First-principles data

Crystal; Space group; Method; Unit-cell volume [Å³]; Number of atoms in the cell; Volume per atom [Å³]
LaNiSi; I41md; HSE; 243.8; 12; 20.31